Calculated properties

CaCoF<sub>6</sub> (R-3, no. 148) by r²SCAN+U → second-order elastic constant C<sub>15</sub> -14.6 GPa
Ca<sub>5</sub>Mg<sub>4</sub>In (P4/mmm, no. 123) by r2SCAN → second-order elastic constant C<sub>11</sub> 39.7 GPa, second-order elastic constant C<sub>12</sub> 22.5 GPa, second-order elastic constant C<sub>13</sub> 24.2 GPa, second-order elastic constant C<sub>33</sub> 36.5 GPa, second-order elastic constant C<sub>44</sub> 31.8 GPa, second-order elastic constant C<sub>66</sub> 29.9 GPa
FeSeS (Pmn2<sub>1</sub>, no. 31) by r2SCAN → second-order elastic constant C<sub>11</sub> 273 GPa, second-order elastic constant C<sub>12</sub> 91.2 GPa, second-order elastic constant C<sub>13</sub> 38.1 GPa, second-order elastic constant C<sub>22</sub> 278 GPa, second-order elastic constant C<sub>23</sub> 39.6 GPa, second-order elastic constant C<sub>33</sub> 355 GPa
Sr<sub>2</sub>(O<sub>2</sub>)F<sub>2</sub> (C2/m, no. 12) by r2SCAN → second-order elastic constant C<sub>11</sub> 104 GPa, second-order elastic constant C<sub>12</sub> 55.6 GPa, second-order elastic constant C<sub>13</sub> 47.7 GPa, second-order elastic constant C<sub>22</sub> 125 GPa, second-order elastic constant C<sub>23</sub> 69.1 GPa, second-order elastic constant C<sub>33</sub> 133 GPa